DFT results

According to DFT-r2SCAN, trigonal Cs2Bi2Ga2O7 (space group P-3m1) has a unit cell volume of 273.0 Å³ and a number of formula units Z of 1.

At the rVV10 level, monoclinic ZrTe3 (space group P21/m) shows a unit cell volume (Z = 2) of 244.7 Å³ and a volume per atom of 30.59 Å³.

At the r2SCAN+rVV10 level, rhombohedral RaTeCl6 (space group R-3m) shows a unit cell volume (hexagonal axes, Z = 3) of 692.6 Å³.

According to MACE-MPA-0 (machine-learned potential), tetragonal BaV4O6 (space group P4/mmm) has a unit cell volume (Z = 1) of 140.1 Å³.

At the r2SCAN+U level, trigonal TlPbUBr6 (space group P-31c) shows a unit cell volume of 721.8 Å³ and a number of formula units Z of 2.

According to DFT-PBE, tetragonal In3O4Cl (space group P4/mmm) has a unit cell volume (8 atoms) of 131.6 Å³ and a volume per atom of 16.45 Å³.

According to PET-OMat-S (machine-learned potential), SrTiO3 (space group R-3) has a unit cell volume (hexagonal axes) of 408.4 Å³ and a number of atoms in the cell of 30.

According to DFT-PBEsol, tetragonal AgLaNb2O7 (space group I-4m2) has a unit cell volume (22 atoms) of 317.6 Å³.

At the PBE+D3(BJ) level, pyrite-type SiP2 shows a unit cell volume (Z = 4) of 182.7 Å³.

At the DFT-r2SCAN level, TlBiF4 (space group P21/m) shows a unit cell volume of 196.1 Å³, a number of formula units Z of 2 and a volume per atom of 16.34 Å³.

According to DFT (LDA), trigonal TiZrTaSe6 (space group P3m1) has a unit cell volume of 188.7 Å³ and a number of atoms in the cell of 9.

At the r2SCAN+rVV10 level, TlI (space group F-43m) shows a unit cell volume of 475.5 Å³ and a number of formula units Z of 4.